Computed values

the FeZn2(001) surface in Cmcm, No. 63 (film thickness 12.6 Å) was studied in GGA-PBEsol, where its magnetic moment per atom equals 0.75 Bohr magnetons per atom. Sc3Hf2 in C2/c, No. 15 was studied in r²SCAN, where its magnetic moment per atom equals 0.11 Bohr magnetons per atom. Within r²SCAN, Bi-2234 (Sr2Ca3Bi2Cu4O12) is found to have a magnetic moment per atom of 0.00 Bohr magnetons per atom. TiAg5 in P4/mmm (on the lattice of HfAg5) was studied in r2SCAN+rVV10, where its magnetic moment per atom equals 0.23 Bohr magnetons per atom. Within r²SCAN, Zr6Cr3NiIr2 in Cmmm, No. 65 is found to have a magnetic moment per atom of 0.29 Bohr magnetons per atom. Within r²SCAN, Ra2CaAmO6 in P21/c, No. 14 is found to have a magnetic moment per atom of 0.00 Bohr magnetons per atom. Within r²SCAN, Fe14IrGa in Cmmm, No. 65 is found to have a magnetic moment per atom of 2.38 Bohr magnetons per atom. Within PBEsol+SOC, Mn2Ga3 in P-3m1, No. 164 (biaxially strained by -2.4% in the (0001) plane) is found to have a magnetic moment per atom of 0.62 Bohr magnetons per atom. CuZrTiSe4 in Imma, No. 74 was studied in r²SCAN, where its magnetic moment per atom equals 0.14 Bohr magnetons per atom. LaSeS in P21/c, No. 14 was studied in r2SCAN+rVV10, where its magnetic moment per atom equals 0.00 Bohr magnetons per atom. Within r²SCAN, Sc3MgIr4 in R-3m, No. 166 is found to have a magnetic moment per atom of 0.00 Bohr magnetons per atom. Within r2SCAN+U+rVV10, crednerite (CuMnO2) is found to have a magnetic moment per atom of 0.00 Bohr magnetons per atom. Within r²SCAN, MgZrInB3 in R-3m, No. 166 is found to have a magnetic moment per atom of 0.00 Bohr magnetons per atom. Within r²SCAN, KNa2FeH6 in P-1, No. 2 is found to have a magnetic moment per atom of 0.00 Bohr magnetons per atom. Within r2SCAN+U+rVV10, CrSnF7 in P4/mbm, No. 127 is found to have a magnetic moment per atom of 0.00 Bohr magnetons per atom. Within HSE06+D3, ZnInAsS in R3m, No. 160 is found to have a magnetic moment per atom of 0.00 Bohr magnetons per atom.